Calculations on Ba2InAlO5 [Imma, orthorhombic] with r²SCAN shifted to the HSE06 gap yield an onset of direct absorption at 1 per μm of 4.15 eV, a calculated onset above band gap of 0.90 eV, an onset of direct absorption at 10 per μm of 5.24 eV, a direct absorption at 589 nm of 0.00 per μm and an efficiency of an ideal solar cell 0.5 μm thick by direct absorption of 0.0 %.
With r²SCAN+U shifted to the HSE06 gap, we obtain for NaMg2TiF8 [Cmmm, orthorhombic] an onset of direct absorption at 1 per μm of 7.28 eV, a calculated onset above band gap of 3.93 eV, an onset of direct absorption at 10 per μm of 7.99 eV, a direct absorption at 589 nm of 0.00 per μm and an efficiency of an ideal solar cell 0.5 μm thick by direct absorption of 0.0 %.
Calculations on C14H24Ag2F4O4S4 [P-1, triclinic] with r²SCAN+rVV10 shifted to the HSE06 gap yield an onset of direct absorption at 1 per μm of 4.94 eV, a calculated onset above band gap of 0.10 eV, an onset of direct absorption at 10 per μm of 6.02 eV, a direct absorption at 589 nm of 0.00 per μm and an efficiency of an ideal solar cell 0.5 μm thick by direct absorption of 0.0 %.
Calculations on TlP4N7 [Pmn21, orthorhombic] with r²SCAN shifted to the HSE06 gap yield an onset of direct absorption at 1 per μm of 4.85 eV, a calculated onset above band gap of 0.17 eV, an onset of direct absorption at 10 per μm of 5.28 eV, a direct absorption at 589 nm of 0.00 per μm and an efficiency of an ideal solar cell 0.5 μm thick by direct absorption of 0.0 %.
With r²SCAN+U+rVV10 shifted to the HSE06 gap, we obtain for KCaFeCl5 [C2/c] an onset of direct absorption at 1 per μm of 4.10 eV, a calculated onset above band gap of 0.36 eV, an onset of direct absorption at 10 per μm of 6.03 eV, a direct absorption at 589 nm of 0.00 per μm and an efficiency of an ideal solar cell 0.5 μm thick by direct absorption of 0.0 %.
With r²SCAN+rVV10 shifted to the HSE06 gap, we obtain for SrTcCl6 [R-3, rhombohedral] an onset of direct absorption at 1 per μm of 3.19 eV, a calculated onset above band gap of 0.12 eV, an onset of direct absorption at 10 per μm of 3.37 eV, a direct absorption at 589 nm of 0.00 per μm and an efficiency of an ideal solar cell 0.5 μm thick by direct absorption of 2.5 %.
With r²SCAN+rVV10 shifted to the HSE06 gap, we obtain for C4H6ClLiN2 [Pca21] an onset of direct absorption at 1 per μm of 6.25 eV, a calculated onset above band gap of 0.10 eV, an onset of direct absorption at 10 per μm of 6.65 eV, a direct absorption at 589 nm of 0.00 per μm and an efficiency of an ideal solar cell 0.5 μm thick by direct absorption of 0.0 %.
With r²SCAN shifted to the HSE06 gap, we obtain for Bi2InTaO7 [Imma, orthorhombic] an onset of direct absorption at 1 per μm of 3.74 eV, a calculated onset above band gap of 0.49 eV, an onset of direct absorption at 10 per μm of 4.02 eV, a direct absorption at 589 nm of 0.00 per μm and an efficiency of an ideal solar cell 0.5 μm thick by direct absorption of 0.5 %.
Calculations on Ni(H3PO4)2(H2PO4)2 [P-1, triclinic] with r²SCAN+U+rVV10 shifted to the HSE06 gap yield an onset of direct absorption at 1 per μm of 6.28 eV, a calculated onset above band gap of 0.18 eV, an onset of direct absorption at 10 per μm of 9.21 eV, a direct absorption at 589 nm of 0.00 per μm and an efficiency of an ideal solar cell 0.5 μm thick by direct absorption of 0.0 %.
Calculations on RbTl2In3Cl6 [C2/m] with r²SCAN+rVV10 shifted to the HSE06 gap yield an onset of direct absorption at 1 per μm of 2.97 eV, a calculated onset above band gap of 0.03 eV, an onset of direct absorption at 10 per μm of 3.47 eV, a direct absorption at 589 nm of 0.00 per μm and an efficiency of an ideal solar cell 0.5 μm thick by direct absorption of 5.0 %.
Calculations on 8H-SiC with r²SCAN shifted to the HSE06 gap yield an onset of direct absorption at 1 per μm of 4.36 eV, a calculated onset above band gap of 1.71 eV, an onset of direct absorption at 10 per μm of 5.65 eV, a direct absorption at 589 nm of 0.00 per μm and an efficiency of an ideal solar cell 0.5 μm thick by direct absorption of 0.0 %.
With r²SCAN+rVV10 shifted to the HSE06 gap, we obtain for CsTl2NbS4 [I-42m] an onset of direct absorption at 1 per μm of 3.22 eV, a calculated onset above band gap of 0.05 eV, an onset of direct absorption at 10 per μm of 3.45 eV, a direct absorption at 589 nm of 0.00 per μm and an efficiency of an ideal solar cell 0.5 μm thick by direct absorption of 2.6 %.
Calculations on Na4CrO4 [P-1, triclinic] with r²SCAN+U shifted to the HSE06 gap yield an onset of direct absorption at 1 per μm of 3.49 eV, a calculated onset above band gap of 0.32 eV, an onset of direct absorption at 10 per μm of 3.90 eV, a direct absorption at 589 nm of 0.00 per μm and an efficiency of an ideal solar cell 0.5 μm thick by direct absorption of 1.2 %.
With r²SCAN+U+rVV10 shifted to the HSE06 gap, we obtain for K3Mn2Br5Cl2 [I4/mmm, tetragonal] an onset of direct absorption at 1 per μm of 4.92 eV, a calculated onset above band gap of 0.26 eV, an onset of direct absorption at 10 per μm of 5.14 eV, a direct absorption at 589 nm of 0.00 per μm and an efficiency of an ideal solar cell 0.5 μm thick by direct absorption of 0.0 %.
Calculations on C4H4ClN3 [P21/c, monoclinic] with r²SCAN+rVV10 shifted to the HSE06 gap yield an onset of direct absorption at 1 per μm of 3.46 eV, a calculated onset above band gap of 0.04 eV, an onset of direct absorption at 10 per μm of 3.89 eV, a direct absorption at 589 nm of 0.00 per μm and an efficiency of an ideal solar cell 0.5 μm thick by direct absorption of 1.4 %.
With r²SCAN+rVV10 shifted to the HSE06 gap, we obtain for CuPO3 [Pbcm, orthorhombic] an onset of direct absorption at 1 per μm of 4.10 eV, a calculated onset above band gap of 0.73 eV, an onset of direct absorption at 10 per μm of 5.06 eV, a direct absorption at 589 nm of 0.00 per μm and an efficiency of an ideal solar cell 0.5 μm thick by direct absorption of 0.1 %.
With r²SCAN shifted to the HSE06 gap, we obtain for ordered Sn0.5Si0.5F3 [C2/c, monoclinic] an onset of direct absorption at 1 per μm of 6.38 eV, a calculated onset above band gap of 0.00 eV, an onset of direct absorption at 10 per μm of 6.67 eV, a direct absorption at 589 nm of 0.00 per μm and an efficiency of an ideal solar cell 0.5 μm thick by direct absorption of 0.0 %.
With r²SCAN+rVV10 shifted to the HSE06 gap, we obtain for SiOCl2 [P-1, triclinic] an onset of direct absorption at 1 per μm of 7.62 eV, a calculated onset above band gap of 0.48 eV, an onset of direct absorption at 10 per μm of 8.34 eV, a direct absorption at 589 nm of 0.00 per μm and an efficiency of an ideal solar cell 0.5 μm thick by direct absorption of 0.0 %.
With r²SCAN shifted to the HSE06 gap, we obtain for EuP6N12H4 [Fmm2, orthorhombic] an onset of direct absorption at 1 per μm of 3.32 eV, a calculated onset above band gap of 0.33 eV, an onset of direct absorption at 10 per μm of 7.72 eV, a direct absorption at 589 nm of 0.00 per μm and an efficiency of an ideal solar cell 0.5 μm thick by direct absorption of 2.2 %.
Calculations on CsRb2PdCl5 [P4/mbm, tetragonal] with r²SCAN+rVV10 shifted to the HSE06 gap yield an onset of direct absorption at 1 per μm of 3.44 eV, a calculated onset above band gap of 0.08 eV, an onset of direct absorption at 10 per μm of 3.94 eV, a direct absorption at 589 nm of 0.00 per μm and an efficiency of an ideal solar cell 0.5 μm thick by direct absorption of 1.1 %.
Calculations on Cs2Rb3KH6 [C2/m, monoclinic] with r²SCAN+rVV10 shifted to the HSE06 gap yield an onset of direct absorption at 1 per μm of 3.61 eV, a calculated onset above band gap of 0.02 eV, an onset of direct absorption at 10 per μm of 4.01 eV, a direct absorption at 589 nm of 0.00 per μm and an efficiency of an ideal solar cell 0.5 μm thick by direct absorption of 0.8 %.
With r²SCAN+U shifted to the HSE06 gap, we obtain for usovite-type Ba2CaCuCr2F14 an onset of direct absorption at 1 per μm of 4.86 eV, a calculated onset above band gap of 0.37 eV, an onset of direct absorption at 10 per μm of 5.05 eV, a direct absorption at 589 nm of 0.00 per μm and an efficiency of an ideal solar cell 0.5 μm thick by direct absorption of 0.0 %.
Calculations on SrB5O7F3 [Cmc21] with r²SCAN shifted to the HSE06 gap yield an onset of direct absorption at 1 per μm of 9.48 eV, a calculated onset above band gap of 0.86 eV, an onset of direct absorption at 10 per μm of 9.91 eV, a direct absorption at 589 nm of 0.00 per μm and an efficiency of an ideal solar cell 0.5 μm thick by direct absorption of 0.0 %.
Calculations on Sr5H(PO4)3 [P63/m, hexagonal] with r²SCAN shifted to the HSE06 gap yield an onset of direct absorption at 1 per μm of 5.80 eV, a calculated onset above band gap of 0.06 eV, an onset of direct absorption at 10 per μm of 5.80 eV, a direct absorption at 589 nm of 0.00 per μm and an efficiency of an ideal solar cell 0.5 μm thick by direct absorption of 0.0 %.
With r²SCAN shifted to the HSE06 gap, we obtain for Na2ErBiS4 [P2/m, monoclinic] (remark: 4f levels left out) an onset of direct absorption at 1 per μm of 3.06 eV, a calculated onset above band gap of 0.30 eV, an onset of direct absorption at 10 per μm of 3.60 eV, a direct absorption at 589 nm of 0.00 per μm and an efficiency of an ideal solar cell 0.5 μm thick by direct absorption of 3.9 %.
With r²SCAN+U shifted to the HSE06 gap, we obtain for ZnNiSi2O6 [C2/c, monoclinic] an onset of direct absorption at 1 per μm of 5.69 eV, a calculated onset above band gap of 0.40 eV, an onset of direct absorption at 10 per μm of 6.17 eV, a direct absorption at 589 nm of 0.00 per μm and an efficiency of an ideal solar cell 0.5 μm thick by direct absorption of 0.0 %.
Calculations on C13H18Cl2FeN4O [P1] with r²SCAN+rVV10 shifted to the HSE06 gap yield an onset of direct absorption at 1 per μm of 3.72 eV, a calculated onset above band gap of 0.66 eV, an onset of direct absorption at 10 per μm of 5.00 eV, a direct absorption at 589 nm of 0.00 per μm and an efficiency of an ideal solar cell 0.5 μm thick by direct absorption of 0.8 %.
With r²SCAN+rVV10 shifted to the HSE06 gap, we obtain for YSCl [Pmmn] an onset of direct absorption at 1 per μm of 4.37 eV, a calculated onset above band gap of 0.46 eV, an onset of direct absorption at 10 per μm of 4.46 eV, a direct absorption at 589 nm of 0.00 per μm and an efficiency of an ideal solar cell 0.5 μm thick by direct absorption of 0.0 %.
Calculations on (C4H4N2)(C2I2F4) [P-1, triclinic] with r²SCAN+rVV10 shifted to the HSE06 gap yield an onset of direct absorption at 1 per μm of 4.58 eV, a calculated onset above band gap of 0.12 eV, an onset of direct absorption at 10 per μm of 4.99 eV, a direct absorption at 589 nm of 0.00 per μm and an efficiency of an ideal solar cell 0.5 μm thick by direct absorption of 0.0 %.
Calculations on K3H2Cl [P-3m1, trigonal] with r²SCAN+rVV10 shifted to the HSE06 gap yield an onset of direct absorption at 1 per μm of 4.95 eV, a calculated onset above band gap of 0.11 eV, an onset of direct absorption at 10 per μm of 5.04 eV, a direct absorption at 589 nm of 0.00 per μm and an efficiency of an ideal solar cell 0.5 μm thick by direct absorption of 0.0 %.
Calculations on MnTaO3F [P-1, triclinic] with r²SCAN+U shifted to the HSE06 gap yield an onset of direct absorption at 1 per μm of 4.48 eV, a calculated onset above band gap of 0.13 eV, an onset of direct absorption at 10 per μm of 5.42 eV, a direct absorption at 589 nm of 0.00 per μm and an efficiency of an ideal solar cell 0.5 μm thick by direct absorption of 0.0 %.
With r²SCAN shifted to the HSE06 gap, we obtain for LiMgN [Pnma] an onset of direct absorption at 1 per μm of 3.58 eV, a calculated onset above band gap of 0.11 eV, an onset of direct absorption at 10 per μm of 4.25 eV, a direct absorption at 589 nm of 0.00 per μm and an efficiency of an ideal solar cell 0.5 μm thick by direct absorption of 1.0 %.